compound & symmetry & method & result \\
\hline
Mo6Ta2W & C2/m & r²SCAN & elastic constant C11 391 GPa; elastic constant C12 189 GPa; elastic constant C13 204 GPa; elastic constant C22 413 GPa; elastic constant C23 192 GPa; elastic constant C33 396 GPa \\
AgCl6MnNa & C2 & r2SCAN+U+rVV10 & energy offset ΔE to the next same-spin valence band 0.02 eV \\
AlIr2O12Sr6 & C2/m & r²SCAN & Ir-projected spin moment magnitude from a calculation with spin-orbit coupling 0.55 μB; total spin magnetic moment with spin-orbit coupling 2.57 μB per formula unit \\
K3O13Si2Ta3 & P-62m & r²SCAN & elastic constant C11 269 GPa; elastic constant C12 106 GPa; elastic constant C13 19.5 GPa; elastic constant C33 241 GPa; elastic constant C44 65.2 GPa \\